First-principles data

compound; space group; system; method; remark; result
TiTlAg3S4; #215; -; BLYP; -; "m_h* (harmonic average over directions) 0.857 m0; polycrystalline shear modulus in the Voigt-Reuss-Hill approximation 8.01 GPa; VRH Young's modulus 21.85 GPa; elastic stiffness constant C11 44.79 GPa; elastic stiffness constant C12 17.96 GPa"
SbPO4 (antimony phosphate); #63; -; PBEsol; doubtful; m_h* (harmonic average over directions) 0.635 m0
PtLiCsF6; #149; -; PBEsol; doubtful; m_h* (harmonic average over directions) 6.109 m0
CoAsO4; #12; -; rev-vdW-DF2; doubtful; m_h* (harmonic average over directions) 3.693 m0
AuSbO4; C2/c; -; r2SCAN+rVV10; doubtful; m_h* (harmonic average over directions) 4.038 m0
Cd2GeO4 (cadmium orthogermanate); #55; -; optPBE-vdW; -; m_h* (harmonic average over directions) 2.239 m0
Zn4CaS5; #119; -; LDA; -; m_h* (harmonic average over directions) 0.772 m0
HfK2H6; #189; -; PBEsol; -; "m_h* (harmonic average over directions) 2.561 m0; polycrystalline shear modulus in the Voigt-Reuss-Hill approximation 24.98 GPa; VRH Young's modulus 61.87 GPa; elastic stiffness constant C11 70.22 GPa; elastic stiffness constant C12 23.96 GPa"
Al3AsSb2; P63mc; -; vdW-DF3-opt1; doubtful: the gap is so narrow that the bands may be inverted; m_h* (harmonic average over directions) 0.200 m0
BiBa5PO2; #8; -; HSE06; doubtful; m_h* (harmonic average over directions) 1.086 m0
AuIF6; #225; -; optB88-vdW; -; "m_h* (harmonic average over directions) 0.418 m0; E − E(Immm) 0.090 meV per atom"
GaNaCl3Br; #1; -; PBEsol+D3(BJ); -; m_h* (harmonic average over directions) 1.968 m0
MgKRbCl4; #107; -; r2SCAN; -; m_h* (harmonic average over directions) 2.356 m0
BeCl2 (beryllium chloride); #72; at the lattice parameters of BeBr2; LDA; -; m_h* (harmonic average over directions) 3.657 m0
Pb3SnTe4; C2/m; -; HISS; doubtful; m_h* (harmonic average over directions) 0.101 m0
ScSe2; #2; nanosheet, 3 layers thick; r2SCAN+D3(BJ); -; m_h* (harmonic average over directions) 1.157 m0